{"formula": "Cr2GeTeO8", "sg": "#65", "xc": "r2SCAN+U", "remark": "without scattering by spins", "lattice thermal conductivity along a at 300 K by the Boltzmann equation in r2SCAN+U [W/(m K)]": 38.86, "lattice thermal conductivity along b at 300 K by the Boltzmann equation in r2SCAN+U [W/(m K)]": 27.90, "lattice thermal conductivity along c at 300 K by the Boltzmann equation in r2SCAN+U [W/(m K)]": 49.82, "lattice thermal conductivity in its best direction at 300 K by the Boltzmann equation in r2SCAN+U [W/(m K)]": 49.82, "mean lattice thermal conductivity with one isotope of each element at 300 K by the Boltzmann equation in r2SCAN+U [W/(m K)]": 40.17}
{"formula": "iron cobaltite", "sg": "#74", "xc": "r2SCAN+U", "remark": "without scattering by spins", "lattice thermal conductivity along a at 300 K by the Boltzmann equation in r2SCAN+U [W/(m K)]": 32.56, "lattice thermal conductivity along b at 300 K by the Boltzmann equation in r2SCAN+U [W/(m K)]": 31.46, "lattice thermal conductivity along c at 300 K by the Boltzmann equation in r2SCAN+U [W/(m K)]": 31.10, "lattice thermal conductivity in its best direction at 300 K by the Boltzmann equation in r2SCAN+U [W/(m K)]": 32.56, "mean lattice thermal conductivity with one isotope of each element at 300 K by the Boltzmann equation in r2SCAN+U [W/(m K)]": 31.77}